Computed values

K2AuTlO in P21/m; r²SCAN+rVV10 shifted to the HSE06 gap; n∞: 3.08; high-frequency relative permittivity: 9.46; optical birefringence (λ → ∞): 1.069; optical birefringence at 589 nm: 1.251; E_onset (direct absorption, α = 1/μm): 1.01 eV
GdCo3O6 in C2/m, monoclinic; r²SCAN+U shifted to the HSE06 gap; n∞: 2.23; high-frequency relative permittivity: 4.97; refractive index at 589 nm: 2.31; optical birefringence (λ → ∞): 0.101; optical birefringence at 589 nm: 0.119; Abbe number: 20
BaSr2UO6 in Pc, monoclinic; r²SCAN shifted to the HSE06 gap; n∞: 1.91; high-frequency relative permittivity: 3.66; refractive index at 589 nm: 1.95; optical birefringence (λ → ∞): 0.021; optical birefringence at 589 nm: 0.022; Abbe number: 35
BaTiSiO5 in C2/c; r²SCAN shifted to the HSE06 gap; n∞: 1.99; high-frequency relative permittivity: 3.95; refractive index at 589 nm: 2.05; optical birefringence (λ → ∞): 0.194; optical birefringence at 589 nm: 0.223; Abbe number: 22
Na2Pb2MgO6 in C2/m, monoclinic; r²SCAN shifted to the HSE06 gap; n∞: 1.96; high-frequency relative permittivity: 3.86; refractive index at 589 nm: 2.05; optical birefringence (λ → ∞): 0.149; optical birefringence at 589 nm: 0.165; Abbe number: 14
K2Zn2TeO6 in C2/m, monoclinic; r²SCAN shifted to the HSE06 gap; n∞: 1.76; high-frequency relative permittivity: 3.11; refractive index at 589 nm: 1.79; optical birefringence (λ → ∞): 0.064; optical birefringence at 589 nm: 0.068; Abbe number: 45
LiSc(IO3)4 in P-1, triclinic; r²SCAN+rVV10 shifted to the HSE06 gap; n∞: 2.01; high-frequency relative permittivity: 4.02; refractive index at 589 nm: 2.06; optical birefringence (λ → ∞): 0.174; optical birefringence at 589 nm: 0.191; Abbe number: 27
BiP5O14 in Pnma, orthorhombic; r²SCAN shifted to the HSE06 gap; n∞: 1.66; high-frequency relative permittivity: 2.77; refractive index at 589 nm: 1.68; optical birefringence (λ → ∞): 0.015; optical birefringence at 589 nm: 0.015; Abbe number: 61
Mg2InWO6 in P1, triclinic; r²SCAN+U shifted to the HSE06 gap; n∞: 2.12; high-frequency relative permittivity: 4.49; refractive index at 589 nm: 2.13; optical birefringence (λ → ∞): 0.053; optical birefringence at 589 nm: 0.197; E_onset (direct absorption, α = 1/μm): 1.70 eV
Cs2TiI5Br in I4mm, tetragonal; r²SCAN+rVV10 shifted to the HSE06 gap; n∞: 2.25; high-frequency relative permittivity: 5.08; refractive index at 589 nm: 2.96; optical birefringence (λ → ∞): 0.061; optical birefringence at 589 nm: 0.516; E_onset (direct absorption, α = 1/μm): 1.88 eV
CaMg14ZnO16 in Pmmm; r²SCAN shifted to the HSE06 gap; n∞: 1.72; high-frequency relative permittivity: 2.97; refractive index at 589 nm: 1.74; optical birefringence (λ → ∞): 0.008; optical birefringence at 589 nm: 0.009; Abbe number: 61
Rb3Ce3ZrS8 in R-3m, rhombohedral; r²SCAN+rVV10 shifted to the HSE06 gap; n∞: 2.04; high-frequency relative permittivity: 4.16; refractive index at 589 nm: 2.11; optical birefringence (λ → ∞): 0.140; optical birefringence at 589 nm: 0.175; E_onset (direct absorption, α = 1/μm): 2.66 eV
CaGd2O4 in Cmcm, orthorhombic; r²SCAN shifted to the HSE06 gap; n∞: 1.97; high-frequency relative permittivity: 3.87; refractive index at 589 nm: 2.00; optical birefringence (λ → ∞): 0.072; optical birefringence at 589 nm: 0.080; Abbe number: 37
Li2PmNpO6 in R-3, rhombohedral; r²SCAN shifted to the HSE06 gap; n∞: 2.07; high-frequency relative permittivity: 4.27; refractive index at 589 nm: 2.14; optical birefringence (λ → ∞): 0.010; optical birefringence at 589 nm: 0.019; Abbe number: 18
Ga2CrVO6 in R3; r²SCAN+U shifted to the HSE06 gap; n∞: 2.08; high-frequency relative permittivity: 4.31; refractive index at 589 nm: 2.13; optical birefringence (λ → ∞): 0.020; optical birefringence at 589 nm: 0.021; Abbe number: 24
K4As2O5 in Cm, monoclinic; r²SCAN shifted to the HSE06 gap; n∞: 1.70; high-frequency relative permittivity: 2.89; refractive index at 589 nm: 1.74; optical birefringence (λ → ∞): 0.068; optical birefringence at 589 nm: 0.082; Abbe number: 28